DFT results

formula  space group  theory  computed band gap [eV]
Ir2PtIn2S2  C2/m  DFT-HSE06  0.00
yttrium fluoride YF₃  P-3c1  GW (G0W0@r²SCAN)  12.07
Ni-Pd compound Ni₅Pd₇  C2/m  DFT-HSE06  0.00
cesium lithium zinc sulfide CsLiZnS₂  I-4m2  HISS+SOC  4.23